Computed values

TaNb2WP4 (Pmm2) | PBEsol+DMFT | electronic specific-heat coefficient γ: 9.096 mJ/(mol K²)